At the r2SCAN+rVV10 level, I-42d SiO2(001), distorted by relaxation, on Im-3m Ta(100) (remark: an idealized interface; this method failed its lab check) shows an inverse interface capacitance with frozen ions of -3.3 m²/F and an added equivalent oxide thickness with frozen ions of -1.1 Å.
According to r2SCAN+rVV10, a film of ZrO2(111) (Fm-3m) (distorted by relaxation) on WN(0001) (P-6m2) (remark: an idealized interface; this method failed its lab check) has an inverse interface capacitance with frozen ions of -1.6 m²/F and an added equivalent oxide thickness with frozen ions of -0.5 Å.
At the r2SCAN+rVV10 level, a film of ZnGa2O4(100) (Fd-3m) on Ir(100) (Fm-3m) (remark: an idealized interface; this method failed its lab check) shows an inverse interface capacitance with frozen ions of -0.9 m²/F and an added equivalent oxide thickness with frozen ions of -0.3 Å.